Simulation summary

- titanium niobium antimonide (TiNb₂Sb) (space group Ama2): r²SCAN conventional cell volume 290.2 Å³, number of atoms in the cell 16
- trizinc tellurate (space group R3): GGA-PBEsol conventional cell volume (hexagonal axes, Z = 3) 323.6 Å³
- wolframite-type magnesium molybdate: SCAN+rVV10 conventional cell volume (Z = 2) 128.7 Å³
- neodymium chromium carbide (Nd₂Cr₁₇C₃) (space group R3̄m): GGA-PBE conventional cell volume (hexagonal axes, Z = 3) 847.4 Å³
- KAgC₂N₂ (space group R3̄m): PET-MAD-S 1.6 (machine-learned potential) conventional cell volume (hexagonal axes, Z = 3) 429.1 Å³
- LaCuS2 (space group Pmma): HSE06 conventional cell volume 197.9 Å³, number of atoms in the cell 8
- chromium sulfur bromide (space group Pmmn): rVV10 conventional cell volume 135.1 Å³, number of formula units Z 2
- BaTi3(BO3)4 (space group C2): r²SCAN+U conventional cell volume (Z = 2) 434.4 Å³
- In₂PSb (space group P3m1): GGA-PBEsol conventional cell volume 118.9 Å³, number of formula units Z 1
- K2LiRhF6 (space group Fm-3m): HSE06 conventional cell volume 528.2 Å³, number of atoms in the cell 40
- barium copper hydride (BaCuH₃) (space group Pm3̄m): r²SCAN conventional cell volume 59.80 Å³, number of atoms in the cell 5
- Cd₄MgBeS₂Se₄ (space group Cm): r²SCAN+rVV10 conventional cell volume (Z = 2) 594.9 Å³
- zinc-blende gallium(III) antimonide (space group F4̄3m): GGA-PBE conventional cell volume (Z = 4) 240.0 Å³, volume per atom 30.00 Å³
- Gd-Mn-Ni-Cu compound Gd₂Mn₂Ni₅Cu₃ (space group R3m): r²SCAN conventional cell volume (hexagonal axes) 508.7 Å³, number of formula units Z 3
- bismuth trisulfide (space group C2/m): r²SCAN+D4 conventional cell volume (Z = 2) 263.8 Å³, volume per atom 26.38 Å³
- manganese tungsten nitride (Mn₃WN₄) (space group P4̄3m): r²SCAN conventional cell volume 99.60 Å³, number of atoms in the cell 8, volume per atom 12.45 Å³